{"formula": "plumbous oxide (PbO)", "sg": "P42/mmc, No. 131", "xc": "r²SCAN", "conventional cell volume (Z = 2) [Å³]": 78.86, "volume per atom [Å³]": 19.72}